First-principles data

Within LDA, a Fe$_3$Ir(0001) slab in R-3m (t$_{film}$ = 5.1 Å) is found to have a mean density of states in a window of roughly ±0.2 eV centred on E$_F$ of 1.237 states/eV per atom, a spin polarization around the Fermi energy of 0.29 % and a maximum atom-resolved spin moment of 2.608 μB.
CuAl2 in Cmcm (on the lattice of RhAl2) was studied in r2SCAN+SOC, where its mean density of states in a window of roughly ±0.2 eV centred on E$_F$ equals 0.358 states/eV per atom.
Within WC, a Zr$_4$NO(110) slab in I4$_1$md (t$_{film}$ = 5.4 Å) is found to have a mean density of states in a window of roughly ±0.2 eV centred on E$_F$ of 1.313 states/eV per atom.
Mg$_4$CuGa in I422 ((100) plane strained biaxially by +1.5%) was studied in HSE06, where its mean density of states in a window of roughly ±0.2 eV centred on E$_F$ equals 0.309 states/eV per atom and its mean in-plane stress (negative in compression) equals 0.549 GPa.